Computed values

| Crystal | Space group | Method | Result |
|---|---|---|---|
| Al₃Si₆N₁₁ | P4bm | DFT (PBEsol) | unit cell volume (Z = 2) 434.6 Å³ |
| In₂AlSb₃ | P3m1 | DFT-LDA | unit-cell volume (Z = 1) 189.2 Å³; volume per atom 31.54 Å³ |
| SnC | P6₃mc | WC | unit-cell volume 127.0 Å³; number of atoms in the cell 8; volume per atom 15.87 Å³ |
| HfRuFe4 | F-43m | DFT (r2SCAN) | cell volume (Z = 4) 326.6 Å³ |
| spinel ZnSc₂S₄ | - | PBE+D3 | cell volume (Z = 8) 1129 Å³ |
| RbMnTe2 | I-4m2 | SCAN | unit cell volume (Z = 2) 276.6 Å³; volume per atom 34.57 Å³ |
| Be₂Zn₃CdSe₂S₂Te₂ | P1 | hybrid DFT (HSE06) | unit-cell volume 269.3 Å³; number of atoms in the cell 12 |
| TiWNbC3 | P3m1 | DFT (PBEsol) | conventional cell volume (6 atoms) 62.23 Å³; volume per atom 10.37 Å³ |